With PET-OMat-S (machine-learned potential), we obtain for the Ta-Rh-Co compound TaRh2Co (No. 40) a B0 of 228 GPa.
With PET-OMat-S (machine-learned potential), we obtain for V2W3CN4 (P3m1) a B0 of 348 GPa.
With DFT (r2SCAN), we obtain for CsSmP4O12 (P21/c) a B0 of 60 GPa.
Calculations on Na(CH4ON2)Cl·H2O (No. 5) with r²SCAN+rVV10 yield a B0 of 20 GPa.